First-principles data

With GFN1-xTB (tight binding), we obtain for Al5PAs4 (I-4m2) a cell volume V of 431.8 Å³ and a number of formula units Z of 2.